Simulation summary

## tetragonal AgRh$_2$Y$_3$ [P4/mmm, #123]
r2SCAN results
volume: 21.3 Å³/atom

## orthorhombic Sn$_2$GdLi [Cmcm, #63]
r2SCAN results
density: 7.04 g/cm³
energy above competing phases: 74 meV/atom
cohesive energy: 3.54 eV/atom
states at Fermi level: 0.31 per eV per atom

## tetragonal AlGa$_3$Ag$_4$Ba$_2$ [P$\bar{4}$m2, #115]
r2SCAN results
interband ε2 (0.5 eV): 83
interband ε2 (0.75 eV): 38
interband ε2 (1 eV): 31
interband ε2 (1.25 eV): 27
interband ε2 (1.5 eV): 28
interband ε2 (2 eV): 14

## orthorhombic NpPdKSe$_3$ [Cmcm, #63]
r²SCAN+rVV10 results
volume: 25.8 Å³/atom

## monoclinic LaCO [C2/m, #12]
r²SCAN+rVV10 results
bulk modulus: 97 GPa

## zinc-blende SiGe [F$\bar{4}$3m, #216], C–B complex (CSi–BGe), alloy in an ordered configuration
HSE06 results
remark: B_Ge–C_Si(-1) can rearrange into a lower defect; C_Si(0) can rearrange into a lower defect
binding energy (positive if they attract) (Fermi level at the valence band's top): -0.62 eV
binding energy (positive if they attract) (Fermi level at mid-gap): -0.62 eV
binding energy (positive if they attract) (Fermi level at the conduction band's bottom): -0.62 eV
binding energy (positive if they attract) (between neutral defects): -0.62 eV

## VMn4Co10Si5 [R-3m]
r2SCAN results
formation energy: -0.49 eV/atom

## 2H-BaNiO₃
r²SCAN+U results
swelling on filling with Li: 9.1 %
mean voltage on filling with Li: 2.09 V
energy above rivals once filled with Li: 58 meV per atom
Li atoms taken up per formula unit: 1
mean binding energy of Li in the voids: 2.09 eV

## orthorhombic GaLaSb$_2$ [C222$_1$, #20]
r²SCAN+rVV10 results
field gradient Vzz (La): -3.28 ×10²¹ V/m²
field gradient's asymmetry (La): 0.83
quadrupole coupling size (La): 16.4 MHz
highest NQR line (La): 3.24 MHz
field gradient Vzz (Ga): -6.34 ×10²¹ V/m²
field gradient's asymmetry (Ga): 0.26

## hexagonal LiI [P6$_3$mc, #186]
r²SCAN+rVV10 results
gap slope with pressure: 160 meV/GPa
calculated gap slope with log volume: -2.73 eV
calculated least direct gap slope with log volume: -2.73 eV
hydrostatic bulk modulus: 17.1 GPa
expt.: LiI (NaCl structure, Fm-3m): bulk modulus = 19.16 GPa (298 K, from single-crystal elastic constants)

## cubic LaN(100)/tetragonal BaO$_2$(001) interface
r²SCAN+rVV10 results
work of separation: 1.19 J/m²
shortest distance across: 2.44 Å
interface dipole: 0.180 eV

## 4H-SiC [P63mc], F on C's site next to Ga on Si's site
HSE06 results
net spin moment (charge +2): 0 μB
net spin moment (charge 0): 0 μB